r2SCAN meta-GGA run on Al₂CoSeO₈ in Cmmm, orthorhombic finished: net magnetic moment = 0.08 μB per atom
HSE12s run on InMn₂Ge in I4mm, tetragonal (remark: doubtful: it relaxed to a cell whose proportions differ from the given one's by over 8%) finished: net magnetic moment = 2.16 μB per atom
r2SCAN meta-GGA run on Ti₂GdLiO₆ in Cmc2₁, orthorhombic finished: net magnetic moment = 0.00 μB per atom
GGA-PBEsol run on Al₄W in Cm, monoclinic finished: net magnetic moment = 0.00 μB per atom
r2SCAN meta-GGA run on ZrSc₃N₃ in I-43m, cubic finished: net magnetic moment = 0.00 μB per atom
r2SCAN meta-GGA run on ScTiMn4 in F-43m, -1% biaxial strain in the (111) plane (remark: doubtful) finished: net magnetic moment = 0.58 μB per atom
rev-vdW-DF2 run on ZrTeS in P3m1, trigonal finished: net magnetic moment = 0.00 μB per atom
r2SCAN meta-GGA run on HfZr4Ta2Nb3Al30 in I4mm finished: net magnetic moment = 0.00 μB per atom